First-principles data

Bi2Se3(0001) covered by PtSb(10-10) was studied in r2SCAN+rVV10 with HSE06 band edges (remark: this method failed a lab check: a barrier's change between two metals on one substrate), where its hole barrier equals 1.02 eV.

Ti3Hf on amorphous ZrO2 was studied in r2SCAN with HSE06 band edges (remark: a learned potential made the glass; doubtful), where its hole barrier equals 4.18 eV.

a film of crystalline TaVC2 on a-HfO2, with 2 O/nm² at the interface was studied in r2SCAN with HSE06 band edges (remark: a learned potential made the glass; doubtful), where its hole barrier equals 3.331 eV.

Within r2SCAN with HSE06 band edges, a film of Mo3Pt on a-HfO2 (remark: a learned potential made the glass; doubtful) is found to have a hole barrier of 3.81 eV.

Within r2SCAN with HSE06 band edges, a film of Ru3Zr on a-SiO2 (remark: a learned potential made the glass; doubtful) is found to have a hole barrier of 5.133 eV.

a film of In3Ti on a-SiO2 was studied in r2SCAN with HSE06 band edges (remark: a learned potential made the glass; doubtful), where its hole barrier equals 5.10 eV.

a film of Ni3Be on a-HfSiO4 was studied in r2SCAN with HSE06 band edges (remark: a learned potential made the glass; doubtful), where its hole barrier equals 4.295 eV.

Within r2SCAN with HSE06 band edges, a film of largely disordered Mg3Nb on a-ZrO2, with 7 O/nm² at the interface (remark: a learned potential made the glass; doubtful) is found to have a hole barrier of 4.432 eV.

crystalline Mo3VC4 on amorphous ZrO2 was studied in r2SCAN with HSE06 band edges (remark: a learned potential made the glass; doubtful), where its hole barrier equals 3.665 eV.

the a-La0.7Zn0.3O1.16N0.13/GaN insulator-semiconductor interface was studied in r2SCAN with hybrid band edges (remark: a learned potential made the glass), where its hole barrier equals -0.509 eV.

a film of Y3Hf on a-Al2O3 was studied in r2SCAN with HSE06 band edges (remark: a learned potential made the glass; doubtful), where its hole barrier equals 4.992 eV.

a film of largely disordered NiSc on a-HfO2, with 2 O/nm² at the interface was studied in r2SCAN with HSE06 band edges (remark: a learned potential made the glass; doubtful), where its hole barrier equals 4.419 eV.

Within r2SCAN with hybrid band edges, the a-P0.6Mg0.4O1.9/4H-SiC insulator-semiconductor interface (remark: a learned potential made the glass) is found to have a hole barrier of 2.449 eV.

Within r2SCAN with HSE06 band edges, Hf on In2AsP(110) (remark: this method failed a lab check: a barrier's change between two contacts on one III–V crystal; this method failed a lab check: a barrier's change between two nitrides or other such compounds on Si or Ge) is found to have a hole barrier of 0.76 eV.

a film of Sc3Pb on a-HfO2 was studied in r2SCAN with HSE06 band edges (remark: a learned potential made the glass; doubtful), where its hole barrier equals 4.597 eV.

ScAs/Cd2SeTe(110) was studied in r2SCAN with HSE06 band edges (remark: this method failed a lab check: a barrier's change between two contacts on one III–V crystal; this method failed a lab check: a barrier's change between two nitrides or other such compounds on Si or Ge), where its hole barrier equals 1.32 eV.

Within r2SCAN+rVV10 with HSE06 band edges, Ge4As2Te7(0001) covered by Sc3InN(111) (remark: this method failed a lab check: a barrier's change between two metals on one substrate) is found to have a hole barrier of 0.19 eV.

I4/mcm W5Si3(101) on Pbcn BiVO4(010) was studied in r2SCAN+rVV10 with HSE06 band edges (remark: this method failed a lab check: a barrier's change between two metals on one substrate), where its hole barrier equals 3.22 eV.

the a-Zr0.6Al0.4O1.8/GaN insulator-semiconductor interface was studied in r2SCAN with hybrid band edges (remark: a learned potential made the glass), where its hole barrier equals 1.26 eV.

a film of largely disordered Al3Ir on a-HfO2, with 7 O/nm² at the interface was studied in r2SCAN with HSE06 band edges (remark: a learned potential made the glass; doubtful), where its hole barrier equals 4.385 eV.

Within r2SCAN with HSE06 band edges, a film of Ni3Mo on a-HfO2 (remark: a learned potential made the glass; doubtful) is found to have a hole barrier of 3.589 eV.

Within r2SCAN with HSE06 band edges, a film of largely disordered CuNb on a-Al2O3, with 7 O/nm² at the interface (remark: a learned potential made the glass; doubtful) is found to have a hole barrier of 3.665 eV.

a film of crystalline TaV on a-Al2O3, with 4.5 O/nm² at the interface was studied in r2SCAN with HSE06 band edges (remark: a learned potential made the glass; doubtful), where its hole barrier equals 4.297 eV.

Within r2SCAN with HSE06 band edges, ReTi on amorphous ZrO2 (remark: a learned potential made the glass; doubtful) is found to have a hole barrier of 4.072 eV.

crystalline Nb3TaN4 on amorphous HfO2 with 2 O/nm² between them was studied in r2SCAN with HSE06 band edges (remark: a learned potential made the glass; doubtful), where its hole barrier equals 3.542 eV.

the a-Si0.9P0.1O2.05/4H-SiC insulator-semiconductor interface was studied in r2SCAN with hybrid band edges (remark: a learned potential made the glass), where its hole barrier equals 3.191 eV.

amorphous Si0.6Sr0.4O0.97N0.42 on 4H-SiC was studied in r2SCAN with hybrid band edges (remark: a learned potential made the glass), where its hole barrier equals 1.296 eV.

a film of Pd3Hf on a-Al2O3 was studied in r2SCAN with HSE06 band edges (remark: a learned potential made the glass; doubtful), where its hole barrier equals 3.979 eV.

a film of AuPd on a-Al2O3 was studied in r2SCAN with HSE06 band edges (remark: a learned potential made the glass; doubtful), where its hole barrier equals 3.26 eV.